Simulation summary

Q: What does r2SCAN+D3(BJ) give for molybdenum diselenide (MoSe2) (P-6m2) (under 1.5 GPa)?
A: The onset of strong absorption (10 per μm) is 1.790 eV, the reflectance at 589 nm is 41.41 %, the refractive index at 589 nm is 4.510, the extinction coefficient at 589 nm is 0.656, the refractive index at 193 nm is 1.504 and the extinction coefficient at 193 nm is 2.435.
Experiment gives MoSe2 (P63/mmc) at ambient pressure a refractive index of 4.22.

Task: estimate the r2SCAN+rVV10 result for manganese disulfide (MnS2) (Pmn2_1).
Answer: hole mass (along b) 0.35 m_e, hole mass (along a) 0.62 m_e and hole mass (along c) 3.9 m_e

Task: estimate the r2SCAN+U+rVV10 result for Cs2MnZrTa2O6F6 (C2/m).
Answer: density 5.43 g/cm³ and energy above competing phases 79 meV/atom

Task: estimate the r²SCAN result for magnesium sulphide (MgS) (R3m).
Answer: gap slope with pressure 85.7 meV/GPa, calculated gap slope with log volume -5.13 eV, calculated least direct gap slope with log volume -5.13 eV and hydrostatic bulk modulus 59.8 GPa
In the lab, MgS (Fm-3m) shows a bulk modulus of 78.9 GPa.

Q: What does r²SCAN give for the (101) surface of EuPdGa3 (Cmcm) (ending in Ga over EuPdGa)?
A: The outer atoms move out from slab middle (Ga) is 0.01 Å.

Task: estimate the G0W0+BSE result for rock-salt SrO (Fm-3m).
Answer: refractive index at 589 nm with excitons 1.984
Experimentally, SrO (Fm-3m) has a refractive index of 1.87 (average index).

Q: What does r2SCAN+rVV10 give for SrZnBi2 (Pnma)?
A: The formation energy is -0.54 eV/atom.

Task: estimate the PET-OMat-S (machine-learned potential) result for Y2PdNiAl4 (Amm2).
Answer: lowest optical phonon at the zone centre (negative if imaginary) 111.9 cm⁻¹